Simulation summary

Formula, Space group, Theory, Computed band-gap energy [eV]
C₁₀H₁₀F₆N₂Ti, Ibam, r2SCAN+rVV10, 3.77